Computed values

compound & space group & case & theory & WF [eV] \\
\hline
3R-calcium digermanide(10-14) surface & - & - & r²SCAN+rVV10 & 3.40 \\
intermetallic SrMg4Ag(112) surface & Cmcm, orthorhombic & - & r²SCAN & 3.35 \\
AsGePZn(01-12) surface & R3m, rhombohedral & Zn termination above Ge & r²SCAN & 5.03 \\
Mn2S3 & R-3 & (0001) surface, ending in 3 S over 3 Mn & r²SCAN & 5.94 \\
tantalum niobium tungsten carbide (Ta2NbWC4) & P4mm, tetragonal & (110) facet, 6.6 Å thick & GGA-PBEsol & 3.79 \\
intermetallic MgZrPt2(111) surface & Fm-3m, cubic & Mg termination above Pt & r²SCAN & 3.40 \\
NaLiHgGe & P21/m & (021) surface & r²SCAN+rVV10 & 3.41 \\
intermetallic Ba4CaZn & - & film with its surfaces parallel to the (101) planes, film thickness ~8 Å, plane indexed on the ordered lattice, La replacing the outermost Ba atoms & GGA-PBEsol & 2.67 \\
CaCu5-type Cu5Sr(10-11) surface & - & half a layer of Cu termination above SrCu2 & r²SCAN & 2.98 \\
Pd2Ni2Zn3 & R-3m & (10-11) surface, 7.0 Å film & HSE & 4.09 \\
yttrium ruthenium oxide (YRuO4) & P2_1/c, monoclinic & (001) facet, 10.8 Å thick & HSE & 4.85 \\
intermetallic V5Cr4Zn(110) surface & P4/mmm, tetragonal & 8.2 Å thick & GGA-PBEsol & 4.88 \\
intermetallic MgScCu2Ga2(11-20) surface & P-3m1, trigonal & 6.4 Å thick & HISS+SOC & 4.42 \\
magnesium zirconium nitride (MgZr3N4) & I4/mmm, tetragonal & (101) facet, half a layer of MgN termination above ZrN & r²SCAN & 2.39 \\
Cs5Cd2Tl11 & Amm2 & (011) surface, ending in Cs over Tl & r²SCAN & 1.43 \\
Y11Ni4In9 & Cmmm & (010) surface, ending in 2 In over 2 Y & r²SCAN & 4.14 \\
intermetallic ZrIrAu(110) surface & Cmcm, orthorhombic & - & r²SCAN & 4.40 \\
Zr2Mo2C3 & R3m & (11-20) surface, 7.9 Å film & HSE & 3.32 \\
samarium chromium germanide (SmCrGe3) & P6_3/mmc, hexagonal & (0001) facet, Cr termination above SmGe3 & r²SCAN & 3.87 \\
intermetallic Ti5Rh4Pt(110) surface & P4/mmm, tetragonal & 8.2 Å thick & r²SCAN+D3(BJ) & 4.32 \\
Zr3O & P6322 & (11-21) surface, ending in half a plane of O over 3 Zr & r²SCAN & 3.66 \\
niobium telluride (Nb3Te) & Pm-3n, cubic & (110) facet, Nb termination above Nb and Nb & r²SCAN & 3.51 \\
platinum monoboride(10-10) surface & P-3m1, trigonal & 10.6 Å thick & GGA-PBEsol & 5.45 \\
intermetallic Ba2Sr2Ca3(001) surface & P-1, triclinic & 17.4 Å thick & SOGGA & 2.61 \\
AsSe4Te(100) surface & C2/m, monoclinic & - & r²SCAN+D3 & 5.52 \\
intermetallic Pd8Au(100) surface & I4/mmm, tetragonal & 4.1 Å thick & r²SCAN & 4.53 \\
platinum silicide (Pt6Si5) & P2_1/m, monoclinic & (100) facet, Pt termination above Si and Pt & r²SCAN & 4.60 \\
cesium iridium boride (CsIr2B2) & I4/mmm, tetragonal & (001) facet & r²SCAN+rVV10 & 1.57 \\
strontium phosphide (Sr2P) & Fd-3m, cubic & (001) facet, 9.3 Å thick & r²SCAN & 2.66 \\
CaGa & Cmcm & (010) surface & r²SCAN & 2.72 \\
Pd4Cu5Al & P-1 & (02-1) surface & r²SCAN & 4.84 \\
AgCuSnTe4Zn(001) surface & I-4, tetragonal & half a layer of Te termination above ZnSn & r²SCAN+rVV10 & 4.80 \\